{"formula": "trigonal Pt5S3Se5Te2", "sg": "No. 156", "xc": "rVV10", "unit cell volume (15 atoms) [Å³]": 330.1, "volume per atom [Å³]": 22.01}
{"formula": "rhombohedral Li7TaSe6", "sg": "No. 146", "xc": "LDA", "unit cell volume (hexagonal axes) [Å³]": 785.6, "number of atoms in the cell": 42}
{"formula": "hexagonal sodium hydride (NaH)", "sg": "No. 194", "xc": "PBEsol", "unit cell volume [Å³]": 55.84, "number of formula units Z": 2}
{"formula": "orthorhombic Ag2SnS2Te", "sg": "No. 36", "xc": "HSE06", "unit cell volume [Å³]": 660.6, "number of atoms in the cell": 24, "volume per atom [Å³]": 27.53}
{"formula": "tetragonal MgCdSi2Sb4", "sg": "No. 82", "xc": "PET-OMat-S (machine-learned potential)", "unit cell volume [Å³]": 498.1, "number of formula units Z": 2}
{"formula": "rhombohedral BaNb3O6", "sg": "No. 160", "xc": "PBEsol", "unit cell volume (hexagonal axes) [Å³]": 364.6, "number of atoms in the cell": 30}
{"formula": "BaCaF2", "sg": "C2/m", "xc": "r2SCAN+SOC", "unit cell volume [Å³]": 210.4, "number of formula units Z": 2}
{"formula": "monoclinic Ir4AlIn2Sn3", "sg": "No. 10", "xc": "HISS", "unit cell volume (Z = 1) [Å³]": 182.9, "volume per atom [Å³]": 18.29}
{"formula": "Sc11Nb3O24", "sg": "P1", "xc": "r2SCAN", "unit cell volume (38 atoms) [Å³]": 431.7}
{"formula": "LiLaSb2", "sg": "P4/nmm", "xc": "r2SCAN", "unit cell volume [Å³]": 215.3, "number of atoms in the cell": 8}
{"formula": "TaVO5", "sg": "Pmn21", "xc": "PBEsol", "unit cell volume [Å³]": 180.3, "number of formula units Z": 2, "volume per atom [Å³]": 12.88}
{"formula": "trigonal HfSn4Se9Te", "sg": "No. 156", "xc": "optB88-vdW", "unit cell volume (Z = 1) [Å³]": 414.7, "volume per atom [Å³]": 27.64}
{"formula": "cubic Nb2WMo", "sg": "No. 225", "xc": "optB86b-vdW", "unit cell volume [Å³]": 266.2, "number of formula units Z": 4}
{"formula": "orthorhombic TlCuHfSe3", "sg": "No. 63", "xc": "PBEsol", "unit cell volume [Å³]": 543.5, "number of atoms in the cell": 24}
{"formula": "orthorhombic Ag2FBr", "sg": "No. 38", "xc": "AM05", "remark": "doubtful: the cell's symmetry or starting geometry may have kept it from a lower structure", "unit cell volume [Å³]": 157.1, "number of formula units Z": 2}
{"formula": "GeBiSbSe4", "sg": "R3m", "xc": "optB88-vdW", "unit cell volume (hexagonal axes, 21 atoms) [Å³]": 563.4}
{"formula": "cubic Li2AuSn", "sg": "No. 216", "xc": "PBEsol", "unit cell volume [Å³]": 266.6, "number of atoms in the cell": 16}
{"formula": "In3Al2GaSb6", "sg": "C2/m", "xc": "PET-OMat-S (machine-learned potential)", "unit cell volume (24 atoms) [Å³]": 637.5}
{"formula": "tetragonal Ba3Gd2O7", "sg": "No. 139", "xc": "r2SCAN", "unit cell volume [Å³]": 427.0, "number of atoms in the cell": 24}
{"formula": "trigonal Mg6O5(O2)", "sg": "No. 164", "xc": "r2SCAN", "unit cell volume (Z = 1) [Å³]": 122.3}
{"formula": "tetragonal Ga2AsBi", "sg": "No. 115", "xc": "PBE", "unit cell volume [Å³]": 113.9, "number of atoms in the cell": 4}
{"formula": "orthorhombic InBiTe", "sg": "No. 62", "xc": "r2SCAN", "unit cell volume [Å³]": 432.9, "number of formula units Z": 4, "volume per atom [Å³]": 36.07}
{"formula": "monoclinic AgCuAl", "sg": "No. 9", "xc": "PBEsol", "unit cell volume (12 atoms) [Å³]": 170.5, "volume per atom [Å³]": 14.21}
{"formula": "hexagonal Sc2GaN3", "sg": "No. 187", "xc": "MACE-MPA-0 (machine-learned potential)", "unit cell volume (12 atoms) [Å³]": 153.4}
{"formula": "orthorhombic NiAu5", "sg": "No. 65", "xc": "r2SCAN+rVV10", "unit cell volume [Å³]": 193.5, "number of formula units Z": 2}
{"formula": "monoclinic Y3Ni7Ge4", "sg": "No. 12", "xc": "r2SCAN", "unit cell volume (Z = 2) [Å³]": 423.9}
{"formula": "rhombohedral CoMnFe2O6", "sg": "No. 146", "xc": "r2SCAN+U", "unit cell volume (hexagonal axes, 30 atoms) [Å³]": 297.9}
{"formula": "monoclinic CoMnO4", "sg": "No. 15", "xc": "r2SCAN+U", "unit cell volume [Å³]": 253.4, "number of atoms in the cell": 24}
{"formula": "cubic Rh3Sb", "sg": "No. 221", "xc": "r2SCAN", "unit cell volume [Å³]": 60.52, "number of formula units Z": 1}
{"formula": "orthorhombic zirconium orthogermanate (ZrGeO4)", "sg": "No. 47", "xc": "MACE-MPA-0 (machine-learned potential)", "unit cell volume (12 atoms) [Å³]": 140.0}
{"formula": "orthorhombic InAlB2N4", "sg": "No. 25", "xc": "PBEsol", "unit cell volume [Å³]": 71.68, "number of formula units Z": 1, "volume per atom [Å³]": 8.960}
{"formula": "tetragonal LiK3S2", "sg": "No. 115", "xc": "PBEsol", "unit cell volume (6 atoms) [Å³]": 173.1}